VMn3Co4 in I4/mmm by r2SCAN → V-3d N(E_F) per eV per V atom 0.35, Mn-3d N(E_F) per eV per Mn atom 0.14, Co-3d N(E_F) per eV per Co atom 0.083
LaHfIn6 in P4/mmm by r2SCAN → optical reflectivity R at 450 nm 63 %, optical reflectivity R at 550 nm 66 %, optical reflectivity R at 633 nm 66 %, optical reflectivity R at 650 nm 66 %
YIrSn in P-62m by r2SCAN → Y 4d orbital occupancy per atom 2.1, centroid of the occupied Y 4d PDOS (E_F = 0) -2.57 eV, Ir 5d orbital occupancy per atom 8.2, centroid of the occupied Ir 5d PDOS (E_F = 0) -2.44 eV, Sn 5s orbital occupancy per atom 1.3, centroid of the occupied Sn 5s PDOS (E_F = 0) -7.91 eV
InGaZnO4 in P2/m, O-site N paired with Ga-site Al (N(O)–Al(Ga)), atomically ordered alloy by HSE06 (remark: Al_Ga–N_O(+5) may not be converged; shallow levels aren't counted) → highest stable charge state 5 e
K3NaCr2O8 in P-3m1 by r2SCAN → shear modulus μ 19.8 GPa, Young's modulus E 49.8 GPa, ν 0.26, theoretical density 2.82 g/cc, hydrostatic bulk modulus 34.6 GPa, universal elastic anisotropy (A_U) 0.64; vs experimental value: density = 2.767 g/cm³ (hexagonal)
Fe5B2N2F10 in P21 by r2SCAN+U → ΔH_f -2.24 eV/atom
TlSn2Br6 in C2/m by r2SCAN+rVV10 → EFG V_zz (Tl) 7.29 ×10²¹ V/m², asymmetry parameter of the electric field gradient at Tl 0.21, EFG V_zz (Sn) -5.88 ×10²¹ V/m², asymmetry parameter of the electric field gradient at Sn 0.39
AlB3P2As2 in P3m1, (0001) biaxial strain, ε = -2% by PET-OMat-S (machine-learned potential) → lowest zone-centre optic mode frequency (negative when imaginary) 69.32 cm-1
KZn4As2P in P4/mmm by r2SCAN shifted to the HSE06 gap → computed blueshift of the absorption onset from the bandgap 1.21 eV, energy at which direct absorption first reaches 10 per micrometre 2.75 eV, direct absorption coefficient at 589 nm 2.7 per μm, ideal solar conversion efficiency of a 0.5 micron thick PV cell without phonon-assisted absorption 9.3 %
ZnGa5O8 in F-43m by r2SCAN → Zn 3d orbital occupancy per atom 9.9, centroid of the occupied Zn 3d PDOS (E_F = 0) -8.65 eV, Ga 4s orbital occupancy per atom 0.6, centroid of the occupied Ga 4s PDOS (E_F = 0) -9.61 eV, Ga 4p orbital occupancy per atom 0.8, centroid of the occupied Ga 4p PDOS (E_F = 0) -8.09 eV
CdS(0001)A (P63mc)/Na2Se(111) (Fm-3m) heterointerface by r2SCAN+rVV10 with HSE06 band edges → valence band step from Na2Se to CdS 0.278 eV, conduction band step from Na2Se to CdS -0.478 eV
CeSnO4 in P4/mmm by HISS (remark: without LO-TO splitting) → ω_max(Γ) 676 cm-1